DFT results

| Compound | Symmetry | System | Theory | Result |
|---|---|---|---|---|
| Ca2SrF6 | I4/mmm, no. 139 | p-type transport | r²SCAN + spin-orbit coupling | Seebeck coefficient S at T = 300 K and doping concentration 1e+18 cm⁻³ 764 uV/K; Seebeck coefficient S at T = 300 K and doping concentration 1e+19 cm⁻³ 566 uV/K; Seebeck coefficient S at T = 300 K and doping concentration 1e+20 cm⁻³ 370 uV/K; Seebeck coefficient S at T = 300 K and doping concentration 1e+21 cm⁻³ 191 uV/K |
| zinc blende InP | - | defect pair of a substitutional nitrogen impurity at the phosphorus site and a substitutional silicon impurity at the indium site | HSE06 | binding energy Eb (energy cost of separating the pair) for N_P^0 + Si_In^1+ -> (N_P–Si_In)^1+ -0.02 eV |